First-principles data

Q: What does r2SCAN+D3(BJ) give for monoclinic C8H4N2 (P21/c)?
A: The conventional cell volume (Z = 2) is 306.7 Å³.

Q: What does mBEEF give for CuAl2 (P21/m)?
A: The unit cell volume is 84.81 Å³ and the number of formula units Z is 2.

Q: What does r2SCAN+rVV10 give for cubic lanthanum indium iodide La3InI3 (Pm-3m)?
A: The unit cell volume is 269.4 Å³ and the number of formula units Z is 1.

Q: What does DFT-r2SCAN give for ScZr2Bi (P42/mmc)?
A: The conventional cell volume is 185.4 Å³, the number of atoms in the cell is 8 and the volume per atom is 23.17 Å³.

Q: What does r2SCAN+rVV10 give for trigonal Ni-Bi compound Ni3Bi2 (P-3m1)?
A: The unit cell volume (Z = 1) is 94.90 Å³.

Q: What does r2SCAN+SOC give for rhombohedral tantalum molybdenum nitride Ta2MoN3 (R32)?
A: The unit-cell volume (hexagonal axes) is 189.7 Å³ and the number of formula units Z is 3.

Task: estimate the DFT-r2SCAN result for cubic Ni-Co compound NiCo3 (Pm-3m).
Answer: volume of the unit cell 42.80 Å³, number of formula units Z 1 and volume per atom 10.70 Å³

Task: estimate the DFT-PBEsol result for monoclinic yttrium silver silicide Y3Ag2Si4 (C2/m).
Answer: cell volume V 351.5 Å³ and number of atoms in the cell 18

Task: estimate the DFT-r2SCAN result for cubic indium manganese zinc fluoride In2MnZnF6 (Fm-3m).
Answer: volume of the unit cell (40 atoms) 581.4 Å³

Q: What does SevenNet-l3i5 (machine-learned potential) give for rhombohedral Gd-Y-Ir-Ga compound Gd3YIr6Ga2 (R3m)?
A: The unit cell volume (hexagonal axes) is 659.6 Å³ and the number of formula units Z is 3.

Q: What does DFT-r2SCAN give for CdZn4S2Te3 (Cm)?
A: The conventional cell volume is 516.3 Å³ and the number of atoms in the cell is 20.

Task: estimate the DFT-r2SCAN result for B2 AuCd.
Answer: unit cell volume (Z = 1) 37.66 Å³